Simulation summary

1. HgZn₂Te₃ (Cc, no. 9): HSE06 computed minimum direct energy gap 1.42 eV
2. Cs₂SiS₃ (C2/m, no. 12): HSE06 computed minimum direct energy gap 4.08 eV, computed band gap including spin-orbit coupling 4.05 eV